First-principles data

Calculations on In12Sn2Bi7 (space group P-6) with r2SCAN+rVV10 yield a volume of the conventional unit cell (21 atoms) of 605.4 Å³.
With r2SCAN, we obtain for Cd8Se7S (space group F-43m) a unit-cell volume (64 atoms) of 1818 Å³ and a volume per atom of 28.40 Å³.
With r2SCAN, we obtain for ZrNi2Ge (space group P6_3/mmc) a volume of the unit cell of 113.9 Å³ and a number of atoms in the cell of 8.
Calculations on ScZrBi (space group I4/mmm) with PBEsol yield a volume of the conventional unit cell (Z = 4) of 279.6 Å³.
With WC, we obtain for SnGe3Se8 (space group C2) a unit cell volume of 685.6 Å³ and a number of formula units Z of 2.
With PBEsol, we obtain for stishovite (SiO2) (space group P4_2/mnm) a unit-cell volume (Z = 2) of 46.92 Å³ and a volume per atom of 7.820 Å³.
Calculations on LaCrO4 (space group C2/c) with MACE-MPA-0 (machine-learned potential) yield a cell volume (Z = 4) of 330.9 Å³.
Calculations on LiAlC2N4 (space group C2/m) with r2SCAN+rVV10 yield a volume of the conventional unit cell (16 atoms) of 154.2 Å³.